## rhombohedral Cd4ZnTe5 (R3m, no. 160)
AMSET without the carriers' screening of phonons (r²SCAN's bands fitted to HSE06's, with spin-orbit coupling) results
hole mobility at 600 K (AMSET): 25 cm²/(V s)
peak thermoelectric power factor (PF) for holes calculated with AMSET at 600 K: 9.3 μW/(cm K²)
thermoelectric power from AMSET for 10¹⁹ holes/cm³ at 600 K: 351 uV/K
maximum p-type thermoelectric figure of merit at 600 K (assumed κL): 0.39
μh (AMSET, 600 K, second-best axis): 31 cm²/(V s)
1/τ_POP (holes, pure crystal, 600 K): 108.1 per ps

## AgAlTe2 (I-42d), temperature: 600, bands: hse06, carriers: holes, doping: 19
AMSET without the carriers' screening of phonons (r²SCAN's bands fitted to HSE06's, with spin-orbit coupling) results
hole mobility at 600 K (AMSET): 39 cm²/(V s)
μh (AMSET, 600 K, second-best axis): 36 cm²/(V s)
Fröhlich scattering fraction for holes in the impurity-free crystal at 600 K: 93 %
1/τ_POP (holes, pure crystal, 600 K): 72.4 per ps
hole drift mobility μ computed using AMSET at a carrier density of 10¹⁹ cm⁻³ and 600 K: 28 cm²/(V s)
AMSET electrical conductivity at 600 K for a hole concentration of 10¹⁹ cm⁻³: 45 S/cm